Calculated properties

We ran r2SCAN+rVV10 with HSE06 band edges on Mo(110) on KCl(110) (rock salt structure) and found that its φBn is 1.97 eV. We ran r2SCAN+rVV10 with HSE06 band edges on GaP(110) covered by Pd(110) (remark: this method failed a lab check: a barrier's change between two metals on one substrate) and found that its φBn is 1.38 eV and its φBp is 0.84 eV. In the lab, Pd on GaP shows a Schottky barrier for electrons of 1.35 eV (single crystal, (100) face, 2.6e+17 carriers per cm³, 300 K, 20-45 A Pd interlayer under Au, chemically deposited, photoelectric threshold). We ran r2SCAN with HSE06 band edges on the Hf2Si/Si(100) interface, with B segregation (remark: this method failed its lab check) and found that its φBn is 0.32 eV and its φBp is 0.80 eV. When P63/mmc Lu(0001) on P63/mmc MoS2(0001) is calculated with r2SCAN+rVV10 with HSE06 band edges (remark: this method failed a lab check: a barrier's change between two metals on one substrate), the φBn is 0.565 eV and the φBp is 0.881 eV. When the YAs/AlGaSb2(001) interface is calculated with r2SCAN with HSE06 band edges (remark: this method failed a lab check: a barrier's change between two contacts on one III–V crystal; this method failed a lab check: a barrier's change between two nitrides or other such compounds on Si or Ge), the φBn is 0.30 eV and the φBp is 0.54 eV. When Sb_Si substitutional impurity at the NiSi(001)∥Si(001) interface (1.12×10¹⁴/cm²) is calculated with DFT-r2SCAN (remark: a lone dopant may differ; an idealized interface; this method failed its lab check), the electron Schottky barrier height is 0.49 eV and the hole Schottky barrier height is 0.29 eV. We ran r2SCAN with HSE06 band edges on the Sb/CdZnTe2(110) interface (remark: this method failed a lab check: a barrier's change between two contacts on one III–V crystal; this method failed a lab check: a barrier's change between two nitrides or other such compounds on Si or Ge) and found that its φBn is 0.91 eV and its φBp is 0.57 eV. When AlP(110) covered by LaRh2(110) is calculated with r2SCAN+rVV10 with HSE06 band edges (remark: this method failed a lab check: a barrier's change between two metals on one substrate), the φBn is 0.60 eV and the φBp is 1.67 eV.